At the PET-OMAD-S (machine-learned potential) level, Cs2Sb2STe2Se (space group P1) shows a unit cell volume of 325.9 Å³, a number of formula units Z of 1 and a volume per atom of 40.73 Å³.
According to vdW-DF-cx, ordered PbZr0.5Ti0.5O3 (space group I4mm) has a unit cell volume (20 atoms) of 266.8 Å³.
According to SevenNet-0 (machine-learned potential), Mn2Mo (space group P6_3/mmc) has a volume of the conventional unit cell of 148.4 Å³ and a number of formula units Z of 4.
According to rigid-ion Morse (force field), MgZnO2 (space group P-6m2) has a unit cell volume of 44.06 Å³ and a number of formula units Z of 1.
At the PBEsol level, Hf4CoAl (space group I422) shows a volume of the unit cell (12 atoms) of 219.9 Å³.
According to r2SCAN+rVV10, Li2ZnSe2 (space group Pmn2_1) has a volume of the unit cell of 199.9 Å³ and a number of atoms in the cell of 10.
According to MACE-MPA-0 (machine-learned potential), ZnCd3S4 (space group P-43m) has a cell volume of 196.9 Å³ and a number of formula units Z of 1.
At the MACE-MPA-0 (machine-learned potential) level, K2NaAs (space group F-43m) shows a cell volume V of 458.1 Å³, a number of atoms in the cell of 16 and a volume per atom of 28.63 Å³.
At the r²SCAN level, strontium niobium oxynitride (space group P4mm) shows a volume of the conventional unit cell (5 atoms) of 70.20 Å³.
According to CHGNet 0.3.0 (machine-learned potential), CoZnOTe (space group P3m1) has a unit cell volume of 74.08 Å³ and a number of atoms in the cell of 4.
According to r²SCAN, perovskite SrTaO2N (space group I4/mcm) has a cell volume (20 atoms) of 258.8 Å³.
At the PET-OMat-S (machine-learned potential) level, TaFeGe (space group P6_3mc) shows a cell volume V (6 atoms) of 88.48 Å³.
According to r2SCAN+SOC, Li2Hg2TeSe (space group C2/m) has a cell volume V of 635.8 Å³, a number of formula units Z of 4 and a volume per atom of 26.49 Å³.
According to MACE-MPA-0 (machine-learned potential), CdSnO2 (space group I-42d) has a unit cell volume (Z = 4) of 282.7 Å³ and a volume per atom of 17.67 Å³.
According to r²SCAN, Mg3Cd2ZnTe6 (space group P3m1) has a cell volume V (Z = 1) of 401.1 Å³.
According to r²SCAN, WMnB (space group Fmmm) has a conventional cell volume (Z = 8) of 272.9 Å³.